First-principles data

When Y₂GeTaN₅ in Cmc2₁, No. 36 is calculated with HSE06 hybrid DFT, the clamped-ion dielectric permittivity ε(∞) is 7.71, the n is 2.78, the double refraction is 0.288, the reflectance R (hν < E_g) is 0.221 and the electronic polarizability is 17.9 Å³ per formula unit. When Al₂Ga₈NiLa₃ in Pmmm, No. 47 is calculated with r2SCAN meta-GGA, the free-carrier plasma frequency is 3.23 eV, the Fermi-surface rms average of v_F is 5.56 ×10⁵ m/s, the λ × ρ_0 is 27.2 ×10⁻¹⁶ Ω m², the lowest plasma frequency ω_p is 1.92 eV, the maximum plasma frequency is 3.74 eV and the product of bulk resistivity and mean free path (ρ_0λ) along the optimal axis is 20.0 ×10⁻¹⁶ Ω m². When WSc₃C₃ in Cmcm, No. 63 is calculated with r2SCAN meta-GGA, the average Bader volume of Sc is 10.1 Å3, the average Bader volume of W is 21.2 Å3 and the average Bader volume of C is 15.8 Å3. We ran r2SCAN with HSE06 band edges on antisite titanium on the zirconium sublattice in Ti₄ZrPb₅O₁₅ in Cmm2, No. 35 (under the most favorable growth conditions for the defect) (remark: further charges may be stable) and found that its energy of defect formation with the Fermi level at the gap centre is 0.02 eV. We ran r2SCAN meta-GGA on GaIrHf in Pnma, No. 62 and found that its ρ × λ (worst axis) is 26.1 ×10⁻¹⁶ Ω m². When NpPb₂KBr₈ in P2/m, No. 10 is calculated with r2SCAN+rVV10 shifted to the HSE06 gap, the principal index of refraction at λ = 589 nm with vibration direction 25° from c is 1.96, the index of refraction for b-polarized light (589 nm) is 2.00 and the RI at 589 nm (vibration direction 26° from a) is 2.02. We ran r2SCAN meta-GGA on Hg4SnPb3S4 in P3m1 and found that its ΔH_f is -0.32 eV per atom. We ran r2SCAN meta-GGA on the 4H-SiC/amorphous Nb₀.₆Dy₀.₄O₂.₁ interface (remark: a learned potential made the glass) and found that its density of the dielectric is 5.31 g/cm^3 and its optical permittivity of the dielectric is 3.80. When CuLaBaSeS₂ in Cmcm, No. 63 is calculated with r2SCAN+rVV10, the electron effective mass for density of states calculations is 0.78 m₀, the conduction band effective density of states N_c at 300 K is 1.7e+19 cm^-3, the energy separation to the next conduction band is 0.45 eV, the hole effective mass is 1.3 m₀, the hole density-of-states effective mass is 1.4 m₀ and the VB effective density of states at 300 K is 4.3e+19 cm^-3. When Mg3Au2Al7 in R-3m is calculated with r2SCAN meta-GGA, the compression modulus is 80 GPa. We ran DD-r2SCANH on GaAl2P3 in P3m1 (-0.8% uniaxial strain along [0001]) and found that its calculated energy band gap is 2.36 eV. We ran r2SCAN+U on WNbCaO₆ in Pc, No. 7 and found that its average partial charge on calcium by Bader partitioning is 1.61 e, its average partial charge on niobium by Bader partitioning is 2.84 e, its average partial charge on tungsten by Bader partitioning is 2.93 e and its average partial charge on oxygen by Bader partitioning is -1.23 e. When Cr₂La₂C₃ in C2/m, No. 12 is calculated with GAM, the cell volume per atom is 15.3 Å³/atom. When Al₃ScC₃ in P6₃/mmc, No. 194 is calculated with r2SCAN meta-GGA, the calculated minimum direct band gap is 1.72 eV. We ran r2SCAN meta-GGA on Al₂IrHf₆ in P6̄2m, No. 189 and found that its ΔH_f is -0.49 eV per atom. When Zr₂ON₂ in P1, No. 1 is calculated with r2SCAN meta-GGA, the elastic constant C45 is 8.5 GPa, the elastic constant C46 is 0.5 GPa and the elastic constant C56 is -0.1 GPa. When Ti₂Y₂Ge₂C in I4/mmm, No. 139 is calculated with r2SCAN meta-GGA, the ρ_calc is 5.47 g/cm^3. We ran r2SCAN meta-GGA on TiZrCSe in P6̄m2, No. 187 and found that its interband contribution to ε_2 at 0.5 eV is 45, its interband contribution to ε_2 at 0.75 eV is 42, its interband contribution to ε_2 at 1 eV is 36, its interband contribution to ε_2 at 1.25 eV is 26, its interband contribution to ε_2 at 1.5 eV is 19 and its interband contribution to ε_2 at 2 eV is 10. When SnCoZr in P6̄2m, No. 189 is calculated with r2SCAN meta-GGA, the compression modulus is 141 GPa. When C₂H₁₄N₆O₆P₂Zn in Fdd2, No. 43 is calculated with r2SCAN+rVV10, the energy offset between the first and second valence bands is 0.04 eV. When Au₂LaO₄ in C2/c, No. 15 is calculated with r2SCAN meta-GGA (remark: without LO-TO splitting), the highest optical phonon frequency at Γ is 562 cm^-1. We ran r2SCAN meta-GGA on Ga₂Cu₂SSe₃ in P1, No. 1 and found that its electron band mass is 0.10 m₀. When Sn₅Ge₃Br₁₆ in Cm, No. 8 is calculated with r2SCAN+rVV10, the shortest Ge–Br bond length is 2.54 Å and the shortest Sn–Br bond length is 2.77 Å. When Ag₂NaCsPo₂ in P3̄m1, No. 164 is calculated with r2SCAN+rVV10, the distance to the convex hull is 15 meV per atom, the atomisation energy per atom is 2.75 eV per atom, the ρ_calc is 6.80 g/cm^3 and the SOC-corrected formation energy is -0.501 eV per atom. We ran r2SCAN+SOC on electrons as charge carriers in Bi₂AsS₂ in C2/m, No. 12 (remark: The undoped crystal's own electrons and holes change the coefficient by 10 μV/K or more up to 10¹⁹ per cm³ at 300 K, up to 10²⁰ at 600 K and up to 10²⁰ at 900 K, and the second set's often at heavier doping and lower temperature too. Those values hang on the gap, and on giving electrons and holes the same relaxation time. r2SCAN usually makes a gap too narrow. HSE06 gives these bands a gap of 0.12 eV) and found that its maximum power factor per unit relaxation time (PF/τ) at 300 K is 6.6 ×10¹⁰ W/(m K² s), its maximum power factor per unit relaxation time (PF/τ) at 600 K is 16 ×10¹⁰ W/(m K² s) and its maximum power factor per unit relaxation time (PF/τ) at 900 K is 31 ×10¹⁰ W/(m K² s). When HgAg₂O₄ in I4₁/a, No. 88 is calculated with PET-OMat-S+D3(BJ) (machine-learned potential), the lowest ω_opt(Γ) (< 0 if imaginary) is 60.76 cm^-1, the average lattice thermal conductivity at 300 K is 3.715 W/(m·K), the κ_ph(300 K) perpendicular to the c axis is 3.757 W/(m·K), the phonon thermal conductivity along the c-axis at 300 K is 3.631 W/(m·K) and the mean κ_lat of the monoisotopic crystal at T = 300 K is 3.729 W/(m·K). We ran r2SCAN meta-GGA on Ag₃Li₄KF₁₂ in Im3̄, No. 204 and found that its intensity reflection coefficient at 450 nm is 13 %, its intensity reflection coefficient at 550 nm is 11 %, its intensity reflection coefficient at 633 nm is 11 % and its intensity reflection coefficient at 650 nm is 11 %. We ran r2SCAN meta-GGA on Al₃GaAu₆ in P2₁/m, No. 11 and found that its calculated energy band gap is 0.00 eV. When Bi₂LaLi₃ in P3̄m1, No. 164 is calculated with r2SCAN meta-GGA, the shear modulus of elasticity is 28.8 GPa, the Young's modulus (Y) is 69.3 GPa, the Poisson's ratio σ is 0.20, the ρ_calc is 6.50 g/cm^3, the bulk modulus of elasticity is 39.0 GPa and the universal elastic anisotropy (A_U) is 1.2. When La₄C₂N₅ in C2/m, No. 12 is calculated with r2SCAN meta-GGA, the average Bader volume of La is 19.7 Å3, the average Bader volume of C is 6.9 Å3 and the average Bader volume of N is 13.4 Å3. When Y₈C₄O₃ in C2/m, No. 12 is calculated with r2SCAN meta-GGA, the g(E_F) is 0.22 per eV per atom. We ran r2SCAN meta-GGA on Mn₂Mg₃N₄ in R3̄m, No. 166 and found that its cell volume per atom is 10.3 Å³/atom.